Formula, Symmetry, Theory, Result
LaCo8P5, "Pmmn, #59", r2SCAN, cell volume V 343.0 Å³; number of formula units Z 2; volume per atom 12.25 Å³
CoPdO4, "P2_1/c, #14", r²SCAN+U, unit cell volume (Z = 2) 113.5 Å³; volume per atom 9.460 Å³
yttrium phosphide, "Fm-3m, #225", MACE-MPA-0 (machine-learned potential), cell volume 182.2 Å³; number of formula units Z 4; volume per atom 22.78 Å³
pyrite-type SiAs2, Pa-3, PBEsol, unit cell volume 218.5 Å³; number of formula units Z 4
Ta2Pd4Au3, "C2/m, #12", MACE-MPA-0 (machine-learned potential), cell volume (Z = 2) 294.1 Å³; volume per atom 16.34 Å³
Ag2InGaSeTe3, "P1, #1", r2SCAN, unit-cell volume (8 atoms) 246.6 Å³
SrAuBi, "P6_3/mmc, #194", PBE, volume of the unit cell (Z = 2) 185.0 Å³; volume per atom 30.83 Å³
Ni5Ag, "P4/mmm, #123", r2SCAN, conventional cell volume 69.94 Å³; number of atoms in the cell 6
tantalum arsenide, "I4_1md, #109", MACE-MPA-0+D3(BJ) (machine-learned potential), unit cell volume (8 atoms) 135.7 Å³
MnCuAu2, "P4/mmm, #123", r2SCAN, conventional cell volume (Z = 1) 61.92 Å³
calcite-type magnesium carbonate, -, vdW-DF-cx, conventional cell volume (hexagonal axes) 282.0 Å³; number of formula units Z 6; volume per atom 9.400 Å³
TaS4, "P4/mcc, #124", PET-OMAD-S (machine-learned potential), unit cell volume 181.1 Å³; number of formula units Z 2; volume per atom 18.11 Å³
ScRuCuZn, Pmmm, r2SCAN, unit cell volume (4 atoms) 57.80 Å³
NaEu2AlP3, C2/m, r2SCAN, volume of the conventional unit cell (Z = 8) 1271 Å³; volume per atom 22.69 Å³
KRu2P2, "I4/mmm, #139", r2SCAN, volume of the conventional unit cell (10 atoms) 202.2 Å³
Ta9Au2, "P4/nmm, #129", r2SCAN, volume of the unit cell 391.6 Å³; number of formula units Z 2
tetragonal tungsten bronze Ba3Ta5O15, -, HSE06, unit-cell volume (Z = 2) 633.0 Å³
Cd3ZnSeTe3, "P3m1, #156", PBEsol, conventional cell volume (8 atoms) 248.9 Å³; volume per atom 31.11 Å³
Na5Sr2Bi3, "I4/mmm, #139", r2SCAN, volume of the unit cell 698.9 Å³; number of formula units Z 2
Cd2HfO4, "C2/m, #12", LDA, unit-cell volume (14 atoms) 180.6 Å³
Mg2In2O5, P63/mmc, MACE-MPA-0 (machine-learned potential), unit cell volume 241.4 Å³; number of atoms in the cell 18
La8P4Se2S, C2/m, r2SCAN, cell volume 878.1 Å³; number of atoms in the cell 30; volume per atom 29.27 Å³
InGaTeSe, "Ima2, #46", PBEsol, unit cell volume 425.8 Å³; number of formula units Z 4
Y4AuAsTe2, P2/m, r²SCAN+rVV10, cell volume 217.0 Å³; number of atoms in the cell 8
Na2BeVF6, "Fm-3m, #225", r²SCAN+U, volume of the conventional unit cell 433.6 Å³; number of formula units Z 4
Ti3Co2Ir3, "P-62m, #189", r²SCAN+rVV10, unit-cell volume (Z = 1) 108.4 Å³
YHfGa6, "P4/mmm, #123", r2SCAN, volume of the conventional unit cell 143.3 Å³; number of atoms in the cell 8
L10 PtPd, -, r2SCAN, unit cell volume (2 atoms) 30.22 Å³; volume per atom 15.11 Å³
TaV3Co2, "Fmm2, #42", HSEsol, unit-cell volume 303.8 Å³; number of formula units Z 4
γ'-molybdenum monocarbide, -, BEEF-vdW, cell volume V 84.32 Å³; number of atoms in the cell 8
D019 MgCd3, P63/mmc, r2SCAN, unit-cell volume (8 atoms) 167.6 Å³
SrLaPt2Ga2, "P-3m1, #164", SOGGA, unit cell volume 134.9 Å³; number of atoms in the cell 6